Simulation summary

Calculations on Si(NH$_{3}$)H$_{2}$I$_{2}$ (Pmn2$_{1}$, #31) with PBE+D3 yield a theoretical band-gap energy of 3.21 eV. With PBE, we obtain for Mn$_{3}$W$_{2}$O$_{12}$ (P$\bar{3}$, #147) a theoretical band-gap energy of 1.07 eV.